DFT results

We ran PBEsol+DMFT on MgY2Ni9 [R3m] and found that its electronic heat capacity coefficient γ is 71.56 mJ/(mol K²).